Simulation summary

When FeScO3 (iron scandium oxide) (space group P6_3/mmc, hexagonal) is calculated with r²SCAN+U, the stabilization energy of the most stable spin configuration found, collinear or not, relative to the trial's own configuration is 15.0 meV per magnetic atom, the non-collinear energy gain ΔE at fixed cell and atomic positions is 19.8 meV per magnetic atom, the angle between the closest noncollinear magnetic moments is 120 degrees, the E(lowest collinear) − E(noncollinear) is 15.0 meV per magnetic atom, the energy lowering from the most stable planar or collinear to a non-coplanar spin structure is 0.0 meV per magnetic atom and the stabilization energy of the lowest collinear or noncollinear state relative to the ferromagnet is 232 meV per magnetic atom. When cubic perovskite LaCuO3 is calculated with r²SCAN+U, the stabilization energy of the most stable spin configuration found, collinear or not, relative to the trial's own configuration is 0.0 meV per magnetic atom, the non-collinear energy gain ΔE at fixed cell and atomic positions is 0.0 meV per magnetic atom, the E(lowest collinear) − E(noncollinear) is 0.0 meV per magnetic atom, the energy lowering from the most stable planar or collinear to a non-coplanar spin structure is 0.0 meV per magnetic atom, the stabilization energy of the lowest collinear or noncollinear state relative to the ferromagnet is 137 meV per magnetic atom and the net magnetization μ₀M with unconstrained spin directions is 0.00 T.